At the r2SCAN+rVV10 level, TiP3N6 [Pnnm] shows a unit cell volume (40 atoms) of 434.4 Å³.
At the DFT (PBEsol) level, A15 Mo3Pt shows a unit cell volume of 121.8 Å³, a number of formula units Z of 2 and a volume per atom of 15.22 Å³.